Computed values

| formula | space group | case | method | remark | result |
|---|---|---|---|---|---|
| SrLa$_2$In$_9$ | P4/mmm | - | DFT (r2SCAN) | - | energy above hull 44 meV/atom; cohesive energy 3.12 eV/atom; states at Fermi level 0.55 per eV per atom; unenhanced Sommerfeld coefficient 15.5 mJ/(mol K²); density 7.08 g/cm³ |
| Zr$_4$InGe | P4/mcc | - | DFT (r2SCAN) | - | energy above hull 61 meV/atom; cohesive energy 5.36 eV/atom; states at Fermi level 0.77 per eV per atom; unenhanced Sommerfeld coefficient 10.92 mJ/(mol K²); density 7.12 g/cm³ |
| FeCo$_3$ | P4/mmm | - | DFT (r2SCAN) | - | vibrational entropy (50 K) 3.6 J/(mol K); vibrational entropy (100 K) 22.8 J/(mol K); vibrational entropy (200 K) 68.4 J/(mol K); vibrational entropy (298 K) 103.2 J/(mol K); vibrational entropy (600 K) 169.2 J/(mol K); vibrational entropy (1000 K) 219.6 J/(mol K) |
| HfCu3 | Pmmn | - | r²SCAN, quasi-harmonic to first order, at constant pressure, with the electrons' part, if any | - | heat capacity at constant pressure at 300 K by r2SCAN 98.8 J/(mol K) |
| LaY$_4$Te$_6$ | Cmcm | - | r²SCAN+rVV10 | - | energy above hull 21 meV/atom; cohesive energy 5.01 eV/atom; states at Fermi level 0.38 per eV per atom; unenhanced Sommerfeld coefficient 9.8 mJ/(mol K²); density 6.12 g/cm³; formation energy with spin-orbit coupling -1.673 eV/atom |
| Y$_3$Au$_2$Al$_9$ | Immm | - | DFT (r2SCAN) | - | energy above hull 36 meV/atom; cohesive energy 4.24 eV/atom; states at Fermi level 0.24 per eV per atom; unenhanced Sommerfeld coefficient 8.0 mJ/(mol K²); density 5.61 g/cm³; formation energy with spin-orbit coupling -0.575 eV/atom |
| MnCrV$_4$O$_{12}$ | P1 | - | r²SCAN+U | - | isochoric heat capacity (50 K) 54 J/(mol K); isochoric heat capacity (100 K) 142 J/(mol K); isochoric heat capacity (200 K) 263 J/(mol K); isochoric heat capacity (298 K) 329 J/(mol K); isochoric heat capacity (600 K) 409 J/(mol K); isochoric heat capacity (1000 K) 432 J/(mol K) |
| amorphous Si92Zr8 oxide | - | - | r²SCAN+rVV10 | a learned potential made the glass | vibrational entropy at 300 K 1.76 k_B per atom; zero-point energy 102 meV/atom |
| CrCo$_5$ | Amm2 | - | PBEsol+DMFT | - | electronic heat capacity coefficient γ 40.182 mJ/(mol K²) |
| Ba3Ga3Si2 | Cmcm | - | DFT (r2SCAN) | - | energy above hull 51 meV/atom; cohesive energy 3.52 eV/atom; states at Fermi level 0.29 per eV per atom; unenhanced Sommerfeld coefficient 5.52 mJ/(mol K²); density 4.91 g/cm³ |
| Ti2Co3CuAl2 | Pn-3m | double counting: fixed, bands: pbesol, kelvin: 600 | PBEsol+DMFT at 600 K with a fixed double counting | - | magnetic ions' share of the states at the poorer edge of the gap by DMFT, taken as 0 if there is no gap or a wide band sets it 0.00 %; electronic heat capacity coefficient by DMFT 30.4 mJ/(mol K²) |
| Pd$_8$Ga$_2$Bi | C2/m | - | DFT (r2SCAN) | - | energy above hull 20 meV/atom; cohesive energy 4.14 eV/atom; states at Fermi level 0.42 per eV per atom; unenhanced Sommerfeld coefficient 10.8 mJ/(mol K²); density 11.42 g/cm³; formation energy with spin-orbit coupling -0.410 eV/atom |